First-principles data

α-GeSe (Pnma), electrons | PBEsol on HSE06 bands + spin-orbit coupling (remark: Along at least one direction, the mobility isn't converged) | 300 K charge-carrier drift mobility parallel to the a-axis 63 cm² V⁻¹ s⁻¹ | drift mobility μb along b at room temperature 68 cm² V⁻¹ s⁻¹ | c-axis drift mobility (300 K) 50 cm² V⁻¹ s⁻¹
rhombohedral gallium sulfide GaS (R-3m), n-type carriers | PBEsol on HSE06 bands (remark: Along at least one direction, the mobility isn't converged) | 300 K charge-carrier drift mobility parallel to the a-axis 89 cm² V⁻¹ s⁻¹ | c-axis drift mobility (300 K) 140 cm² V⁻¹ s⁻¹